We ran r2SCAN+U on LiNiO2 [I41/amd] and found that its unit-cell volume is 132.0 Å³, its number of formula units Z is 4 and its volume per atom is 8.250 Å³. When LaYN2 [R-3m] is calculated with WC, the unit-cell volume (hexagonal axes, 12 atoms) is 195.8 Å³. We ran HSE06 on Zn3Rb2S4 [No. 72] and found that its unit-cell volume (36 atoms) is 884.5 Å³ and its volume per atom is 24.57 Å³. When Al2Be15Si15P32 [No. 81] is calculated with LAK, the unit-cell volume (Z = 1) is 1098 Å³ and the volume per atom is 17.16 Å³. We ran PET-OMAD-S (machine-learned potential) on AlW2ZrC2 [No. 194] and found that its unit-cell volume (Z = 2) is 154.1 Å³. When Sc8Co2Ru [C2/m] is calculated with r2SCAN+rVV10, the unit-cell volume is 422.6 Å³ and the number of formula units Z is 2. We ran r2SCAN+rVV10 on Th3O4S2 [No. 139] and found that its unit-cell volume is 299.2 Å³, its number of atoms in the cell is 18 and its volume per atom is 16.62 Å³. When Cu7Mn2O8 [C2/m] is calculated with r²SCAN, the unit-cell volume (34 atoms) is 415.1 Å³ and the volume per atom is 12.21 Å³. When Hf3ZrNi2Ge2Si2 [Cm] is calculated with SevenNet-l3i5 (machine-learned potential), the unit-cell volume (20 atoms) is 324.7 Å³. When Ga5In2PAs6 [No. 160] is calculated with PBEsol, the unit-cell volume (hexagonal axes, 42 atoms) is 1001 Å³. We ran LDA on HgPb2S3 [No. 63] and found that its unit-cell volume is 553.5 Å³ and its number of atoms in the cell is 24. When PdIrSi2 [No. 26] is calculated with PBEsol, the unit-cell volume (Z = 2) is 114.6 Å³. When ZnCu2Mg4 [No. 166] is calculated with N12, the unit-cell volume (hexagonal axes) is 361.4 Å³ and the number of formula units Z is 3. We ran r2SCAN+rVV10 on SbAs2S4 [No. 1] and found that its unit-cell volume (14 atoms) is 352.7 Å³. We ran GFN1-xTB (tight binding) on Ge3Si5 [No. 25] and found that its unit-cell volume is 182.5 Å³ and its number of formula units Z is 1. We ran SevenNet-0 (machine-learned potential) on LaAlF6 [Fm-3m] and found that its unit-cell volume is 574.9 Å³ and its number of formula units Z is 4. We ran rigid-ion Morse (force field) on ZnMgO2 [No. 156] and found that its unit-cell volume is 94.75 Å³ and its number of atoms in the cell is 8. When natisite-type TiLi2GeO5 is calculated with LDA, the unit-cell volume is 184.3 Å³ and the number of formula units Z is 2. We ran PET-OMAD-S (machine-learned potential) on CdMgS2 [No. 156] and found that its unit-cell volume is 94.56 Å³ and its number of formula units Z is 1. We ran HSE06 on In3Rh2La3 [No. 189] and found that its unit-cell volume is 205.1 Å³, its number of atoms in the cell is 8 and its volume per atom is 25.63 Å³. When Sn5Ti5O14 [No. 1] is calculated with PBEsol, the unit-cell volume is 327.6 Å³ and the number of atoms in the cell is 24. When Ga3In2O7 [No. 166] is calculated with r²SCAN, the unit-cell volume (hexagonal axes) is 886.3 Å³ and the number of formula units Z is 6. We ran PET-OMat-S (machine-learned potential) on Co2MnHf3 [No. 164] and found that its unit-cell volume is 187.4 Å³, its number of formula units Z is 2 and its volume per atom is 15.62 Å³. We ran PET-OMAD-S (machine-learned potential) on In4CuPd [No. 97] and found that its unit-cell volume is 234.4 Å³, its number of formula units Z is 2 and its volume per atom is 19.53 Å³.